DFT results

We ran r2SCAN+U on Cs₄F₆Mn [#167] and found that its formation energy is -2.94 eV/atom. We ran DFT-r2SCAN on DyPt4In4 [P63/mmc] and found that its unscreened plasma energy of free electrons is 5.10 eV, its least unscreened plasma energy over polarisations is 2.88 eV, its lowest plasmon is 12.52 eV, its plasmonic quality −ε1/ε2 at 633 nm is 0.29, its sunlight absorbed by an opaque piece is 40 % and its daylight through a 10 nm film is 31 %. We ran DFT-HSE06 on BiCsKLi [#160] and found that its calculated band gap is 0.47 eV. When orthorhombic strontium uranate is calculated with DFT-PBEsol, the net magnetic moment is 0.00 μB/atom. When AuBr₂ClFr [#139] is calculated with r2SCAN + spin-orbit coupling, the valence spin splitting is 0.00 meV, the valence spin splitting coefficient α is 0.00 eV Å, the conduction spin splitting is 0.00 meV and the conduction spin splitting coefficient α is 0.00 eV Å. We ran r2SCAN+rVV10 on amorphous Se₈₁Ag₁₉ (remark: a learned potential made the glass; its conductivities tend to be high) and found that its Cahill-Pohl minimum thermal conductivity at 300 K is 0.31 W/(m K), its Cahill-Pohl minimum thermal conductivity at high temperature is 0.31 W/(m K), its longitudinal speed of sound is 2.48 km/s and its transverse speed of sound is 1.25 km/s. When FeNi2Pt9 [P4/mmm] is calculated with DFT-r2SCAN, the mean Bader charge (Fe) is 1.06 e, the mean Bader charge (Ni) is 0.54 e and the mean Bader charge (Pt) is -0.24 e. We ran AM05 on CGaTa₂ MAX phase (under biaxial strain of +1.2% in the (0001) plane) and found that its volume is 14.1 Å³/atom. When amorphous Sn74Hf26 oxide is calculated with r2SCAN+rVV10 (remark: a learned potential made the glass; this method failed its lab check; its conductivities tend to be low), the Allen-Feldman thermal conductivity at 300 K is 0.800 W/(m K) and the thermal diffusivity at 300 K is 0.323 mm²/s. When amorphous Al₂O₃–SiO₂–La₂O₃ (48.4 mol% Al₂O₃, 36.1 mol% SiO₂, 15.6 mol% La₂O₃) is calculated with r2SCAN+rVV10 (remark: a learned potential made the glass; this method failed its lab check; its conductivities tend to be low), the Allen-Feldman thermal conductivity (600 K) is 1.10 W/(m K). We ran r2SCAN+rVV10 with HSE06 band edges on a vacant Te site (Va_Te) in SeTe₂Zn₃ [#9] (Wyckoff 4a (0.39, 0.25, 0.64), at the chemical potential limit that most favors the defect) (remark: further charges may be stable) and found that its formation energy with Fermi level at valence band top (charge +2) is 0.56 eV, its formation energy with Fermi level at valence band top (charge +1) is 1.92 eV and its formation energy with Fermi level at valence band top (charge 0) is 2.33 eV. We ran r2SCAN+rVV10 shifted to the HSE06 gap on C20H14ClNO4 [P-1] and found that its refractive index at 589 nm (at 31° from b) is 1.72, its refractive index at 589 nm (at 20° from a) is 1.89 and its refractive index at 589 nm (at 35° from c) is 2.14. When Li replacing Zn (Li_Zn) in Al₂Sc₃Zn [#123] (1 in every 4 substituted) is calculated with AM05, the density of states within about 0.4 eV of the Fermi level is 0.633 states/eV per atom. We ran r2SCAN+rVV10 on BaBr₃ [#11] and found that its mean Bader charge (Ba) is 1.58 e and its mean Bader charge (Br) is -0.53 e. We ran DFT-r2SCAN on OPYZn [#166] and found that its electron density of states mass is 2.9 m_e, its effective density of conduction states at 300 K is 1.2e+20 per cm³, its distance to the next conduction band is 0.37 eV, its hole mass is 0.50 m_e, its hole density of states mass is 1.4 m_e and its effective density of valence states at 300 K is 4e+19 per cm³. When Ba₂IrPdSr₆ [#225] is calculated with DFT-r2SCAN, the site moments (Ba) is 0.19 μB, the site moments (Ir) is 0.16 μB and the site moments (Pd) is 0.07 μB.